First-principles data

1T-TaSe2 (P-3m1) by rev-vdW-DF2 → unit cell volume 65.46 Å³, number of formula units Z 1
LaAu4Sn (P6/mmm) by HSE06 → unit cell volume (6 atoms) 133.9 Å³